Pd$_{12}$CuAu$_6$ (No. 148) / DFT (r2SCAN) / density of states at the Fermi level with spin-orbit coupling: 0.91 per eV per atom
BaPtP (No. 187) / DFT (r2SCAN) / formation energy per atom: -1.19 eV per atom
RbTlPb$_2$F$_6$ (No. 38) / DFT (r2SCAN) / E_above_hull: 33 meV/atom / atomisation energy per atom: 3.84 eV per atom / density ρ: 6.57 g/cc / heat of formation with spin-orbit effects included: -2.376 eV per atom
LaPd$_2$Pt (No. 123) / DFT (r2SCAN) / interband contribution to ε$_2$ at 3 eV: 17 / interband contribution to ε$_2$ at 5 eV: 13
SrTeSe$_2$ (No. 6) / r2SCAN + SOC (remark: The undoped crystal's own electrons and holes change the coefficient by 10 μV/K or more up to 10¹⁸ per cm³ at 600 K and up to 10¹⁹ at 900 K, and the second set's often at heavier doping and lower temperature too. Those values, of which some even have their sign reversed, hang on the gap, and on giving electrons and holes the same relaxation time. r2SCAN usually makes a gap too narrow. HSE06 gives these bands a gap of 0.78 eV) / 300 K thermoelectric power (TEP) without doping: -247 μV/K / 600 K thermoelectric power (TEP) without doping: -163 μV/K / 900 K thermoelectric power (TEP) without doping: -158 μV/K
SrCa$_3$S$_4$ (No. 65), holes / HSE06 + SOC / peak thermoelectric power factor per relaxation time at room temperature for a thermopower magnitude of 100 μV/K or more: 8.4 ×10¹⁰ W/(m K² s)
Sr$_3$ZnO$_4$ (No. 65), (221) surface plane, O termination above SrZn, from the bulk band edges / DFT (r2SCAN) / surface EA: 1.57 eV
PtIn6Ge2O9 (Fm-3m), In on Pt's site / r2SCAN with HSE06 band edges / emission FWHM at room temperature for hole capture in charge state -1: 0.36 eV